Computed values

CoRh2Se4 (Fd-3m) (double counting: following, kelvin: 600) was studied in PBEsol+DMFT at 600 K, paramagnetic, where its paramagnet's gap by DMFT equals 0.4 eV, its paramagnet's largest lasting local moment along one axis by DMFT equals 2.7 μB and its largest instantaneous local moment along one axis by DMFT equals 2.80 μB. Within DFT-r2SCAN, Li2CdSnS4 (I-42m) is found to have a calculated band gap of 2.4 eV. Experimentally, Li2CdSnS4 (orthorhombic, Pmn21) has a band gap of 3.26 eV. SrWN3 (P1) was studied in DFT-PBEsol, where its net magnetic moment equals 0.0 μB/atom. MoPd3 (I4/mmm) was studied in DFT-PBE, where its formation energy equals -0.1 eV/atom.